Computed values

BiMn2PtO8 [Cmmm, #65]
functional: r2SCAN+U
cell volume: 264.5 Å³
number of atoms in the cell: 24
volume per atom: 11.02 Å³

TiMo3C2N2 [P-3m1, #164]
functional: DFT (LDA)
cell volume (8 atoms): 78.03 Å³
volume per atom: 9.754 Å³

GaInAsSb [Pmm2]
functional: DFT (r2SCAN)
cell volume: 114.4 Å³
number of formula units Z: 1

Cs12Cu11O12 [C2, #5]
functional: DFT (r2SCAN)
cell volume (70 atoms): 1810 Å³

Ca4S3Se [Pm-3m, #221]
functional: PET-OMAD-S (machine-learned potential)
cell volume: 184.5 Å³
number of formula units Z: 1

Ni3Cu [C2/m]
functional: EAM (force field)
cell volume (Z = 2): 88.94 Å³

KAlSe2 [C2/c]
functional: PET-OMat-S+D3(BJ) (machine-learned potential)
cell volume (16 atoms): 458.4 Å³

defect stannite ZnIn2Se4 [I-42m]
functional: MACE-MPA-0 (machine-learned potential)
cell volume: 403.8 Å³
number of formula units Z: 2
volume per atom: 28.84 Å³

Cs3CuNiO4 [Cmcm]
functional: PBE+U
cell volume: 741.6 Å³
number of atoms in the cell: 36

SrPbScBiO6 [R3]
functional: DFT-PBEsol
cell volume (hexagonal axes): 418.8 Å³
number of atoms in the cell: 30
volume per atom: 13.96 Å³

WAg3 [Pm-3m, #221]
functional: SevenNet-0 (machine-learned potential)
cell volume: 70.43 Å³
number of formula units Z: 1

Cu2SnS2Te [Imm2, #44]
functional: DFT-PBEsol
cell volume: 264.7 Å³
number of atoms in the cell: 12